Simulation summary

ZnCaF₄ (I4₁/a) was studied in GGA-PBEsol, where its unit cell volume (24 atoms) equals 303.0 Å³.